We ran DFT-PBEsol on hexagonal VCu₂ in P6/mmm and found that its density of states within about 0.2 eV of the Fermi level is 0.388 states/eV per atom, its mean Fermi velocity is 3.789 10⁵ m/s, its shear modulus (Hill average) is 89.28 GPa, its Young's modulus (Hill average) is 231.4 GPa, its elastic constant C11 is 352.6 GPa and its elastic constant C12 is 129.1 GPa.